Simulation summary

KNaSmTaO5 (P4/nmm) was studied in r²SCAN, where its mean atoms-in-molecules (AIM) basin volume for K equals 19.9 Å^3, its mean atoms-in-molecules (AIM) basin volume for Na equals 8.0 Å^3, its mean atoms-in-molecules (AIM) basin volume for Sm equals 15.0 Å^3, its mean atoms-in-molecules (AIM) basin volume for Ta equals 10.4 Å^3 and its mean atoms-in-molecules (AIM) basin volume for O equals 16.0 Å^3.
Within r²SCAN, Na2AgAlAs2 (Ibam) is found to have a mean atoms-in-molecules (AIM) basin volume for Na of 10.1 Å^3, a mean atoms-in-molecules (AIM) basin volume for Ag of 21.3 Å^3, a mean atoms-in-molecules (AIM) basin volume for Al of 7.1 Å^3 and a mean atoms-in-molecules (AIM) basin volume for As of 39.1 Å^3.
YInSn2Br8 (P2/m) was studied in r2SCAN+rVV10, where its mean atoms-in-molecules (AIM) basin volume for Y equals 15.0 Å^3, its mean atoms-in-molecules (AIM) basin volume for In equals 29.7 Å^3, its mean atoms-in-molecules (AIM) basin volume for Sn equals 24.3 Å^3 and its mean atoms-in-molecules (AIM) basin volume for Br equals 40.0 Å^3.
SrRhBi2 (Immm) was studied in r2SCAN+rVV10, where its mean atoms-in-molecules (AIM) basin volume for Sr equals 20.2 Å^3, its mean atoms-in-molecules (AIM) basin volume for Rh equals 23.9 Å^3 and its mean atoms-in-molecules (AIM) basin volume for Bi equals 32.1 Å^3.